First-principles data

Task: estimate the r2SCAN+rVV10 with HSE06 band edges result for hydrogen in an interstitial position in MgZnTe2 (P-4m2) (at the allowed chemical potentials that minimize its formation energy).
Answer: formation energy in the +1 charge state with the Fermi level at the valence band maximum 0.89 eV and formation energy in the -1 charge state with the Fermi level at the valence band maximum 3.16 eV

Q: What does r2SCAN with HSE06 band edges give for the oxygen self-interstitial in schafarzikite-type ZnSb2O4 (at the allowed chemical potentials that minimize its formation energy) (remark: further charges may be stable)?
A: The formation energy in the +2 charge state with the Fermi level at the valence band maximum is -0.40 eV, the formation energy in the +1 charge state with the Fermi level at the valence band maximum is 0.98 eV, the formation energy in the 0 charge state with the Fermi level at the valence band maximum is 1.88 eV and the formation energy in the -2 charge state with the Fermi level at the valence band maximum is 6.19 eV.

Q: What does r2SCAN with HSE06 band edges give for a barium monovacancy in Ba6Sc2Al4O15 (P2/c) (4g site at (0.03, 0.25, 0.59), under growth conditions most favorable to the defect) (remark: further charges may be stable)?
A: The formation energy in the 0 charge state with the Fermi level at the valence band maximum is 3.86 eV, the formation energy in the -1 charge state with the Fermi level at the valence band maximum is 4.96 eV and the formation energy in the -2 charge state with the Fermi level at the valence band maximum is 6.25 eV.

Q: What does r2SCAN with HSE06 band edges give for gallium-site magnesium in Cu2InGaS4 (I-4) (at the allowed chemical potentials that minimize its formation energy)?
A: The formation energy in the 0 charge state with the Fermi level at the valence band maximum is 0.97 eV.

Task: estimate the r2SCAN with HSE06 band edges result for gallium-site silicon in Sr2GaNbO6 (I4/m) (at the allowed chemical potentials that minimize its formation energy) (remark: further charges may be stable).
Answer: formation energy in the +1 charge state with the Fermi level at the valence band maximum -2.54 eV and formation energy in the 0 charge state with the Fermi level at the valence band maximum 1.67 eV

Q: What does r2SCAN with HSE06 band edges give for a barium monovacancy in Ba2ZnTeO6 (R-3m) (6c site at fractional coordinates (0, 0, 0.28), growth optimized for forming this defect) (remark: The perfect crystal gains by a distortion that a defect or a carrier set off in another calculation, so it is probably unstable at 0 K, and these numbers are for the undistorted form)?
A: The formation energy in the +2 charge state with the Fermi level at the valence band maximum is 3.71 eV, the formation energy in the +1 charge state with the Fermi level at the valence band maximum is 3.28 eV, the formation energy in the -1 charge state with the Fermi level at the valence band maximum is 4.46 eV and the formation energy in the -2 charge state with the Fermi level at the valence band maximum is 5.47 eV.

Q: What does r2SCAN with HSE06 band edges give for magnesium on the molybdenum site in tetragonal Sr2MgMoO6 (at the allowed chemical potentials that minimize its formation energy)?
A: The formation energy in the -3 charge state with the Fermi level at the valence band maximum is 9.81 eV and the formation energy in the -4 charge state with the Fermi level at the valence band maximum is 11.95 eV.

Q: What does r2SCAN+rVV10 with HSE06 band edges give for copper in an interstitial position in AcCl3 (P63/m) (at the allowed chemical potentials that minimize its formation energy) (remark: further charges may be stable)?
A: The formation energy in the +2 charge state with the Fermi level at the valence band maximum is -3.13 eV, the formation energy in the +1 charge state with the Fermi level at the valence band maximum is -1.91 eV, the formation energy in the 0 charge state with the Fermi level at the valence band maximum is 3.63 eV, the formation energy in the -1 charge state with the Fermi level at the valence band maximum is 9.01 eV and the formation energy in the -2 charge state with the Fermi level at the valence band maximum is 15.54 eV.

Q: What does r2SCAN with HSE06 band edges give for gallium on the germanium site in BaGa2Ge2O8 (P21/c) (Wyckoff position 4e (0.06, 0.08, 0.74), at the chemical potential limit most favorable to the defect) (remark: further charges may be stable)?
A: The formation energy in the 0 charge state with the Fermi level at the valence band maximum is 1.72 eV and the formation energy in the -1 charge state with the Fermi level at the valence band maximum is 3.84 eV.

Task: estimate the r2SCAN with HSE06 band edges result for the niobium self-interstitial in sulvanite-type Cu3NbS4 (at the allowed chemical potentials that minimize its formation energy).
Answer: formation energy in the +4 charge state with the Fermi level at the valence band maximum 2.93 eV, formation energy in the +3 charge state with the Fermi level at the valence band maximum 2.26 eV and formation energy in the 0 charge state with the Fermi level at the valence band maximum 5.04 eV

Q: What does r2SCAN with HSE06 band edges give for a silicon monovacancy in chalcopyrite ZnSiP2 (at the allowed chemical potentials that minimize its formation energy) (remark: further charges may be stable)?
A: The formation energy in the +2 charge state with the Fermi level at the valence band maximum is 1.25 eV, the formation energy in the +1 charge state with the Fermi level at the valence band maximum is 1.71 eV, the formation energy in the 0 charge state with the Fermi level at the valence band maximum is 2.55 eV, the formation energy in the -1 charge state with the Fermi level at the valence band maximum is 4.63 eV, the formation energy in the -2 charge state with the Fermi level at the valence band maximum is 6.11 eV and the formation energy in the -3 charge state with the Fermi level at the valence band maximum is 7.83 eV.

Task: estimate the r2SCAN+rVV10 with HSE06 band edges result for selenium-site nitrogen in PdGeSeS2 (C2/m) (at the allowed chemical potentials that minimize its formation energy).
Answer: formation energy in the +1 charge state with the Fermi level at the valence band maximum 3.18 eV, formation energy in the 0 charge state with the Fermi level at the valence band maximum 3.25 eV and formation energy in the -1 charge state with the Fermi level at the valence band maximum 4.58 eV